r2SCAN predicts that Ta₁₆CuGe₄C₈Se₈ (R3m) has a volume of the conventional unit cell (hexagonal axes) of 1792 Å³, a number of atoms in the cell of 111 and a volume per atom of 16.14 Å³. PBEsol predicts that Sn₂Bi₂TeS₄ (Cm) has a cell volume V of 502.3 Å³ and a number of formula units Z of 2. PBEsol+D3 gives BaSr₃Po₄ (Pm-3m) a unit cell volume of 312.7 Å³ and a number of atoms in the cell of 8. r2SCAN gives the tantalum niobium antimonide Ta₆NbSb (Pm-3) a cell volume V of 147.6 Å³ and a number of atoms in the cell of 8. r2SCAN gives intermetallic MgCdIn (Imm2) a cell volume (Z = 2) of 136.0 Å³. LDA gives the barium lead zirconium oxide BaPbZr₂O₆ (P4/mmm) a unit-cell volume of 141.0 Å³ and a number of formula units Z of 1. r2SCAN+rVV10 predicts that C₆O₃N₆ (P2₁) has a unit cell volume of 375.3 Å³ and a number of formula units Z of 2. r2SCAN+rVV10 gives the cesium beryllium chloride Cs₃Be₂Cl₈ (R-3m) a volume of the unit cell (hexagonal axes) of 1140 Å³, a number of formula units Z of 3 and a volume per atom of 29.24 Å³. PET-MAD-S 1.6 (machine-learned potential) predicts that In₄BAs₄Sb (R3m) has a unit cell volume (hexagonal axes, 30 atoms) of 800.5 Å³ and a volume per atom of 26.68 Å³. r2SCAN+rVV10 predicts that intermetallic In₆SnBi₄ (P-6m2) has a volume of the conventional unit cell of 322.6 Å³ and a number of atoms in the cell of 11. r2SCAN predicts that Ti₄Nb₂C₃N₃ (Pm) has a unit cell volume of 123.1 Å³ and a number of atoms in the cell of 12. LDA gives the palladium nickel silicide PdNi₂Si₃ (P4mm) a unit-cell volume of 144.7 Å³ and a number of atoms in the cell of 12.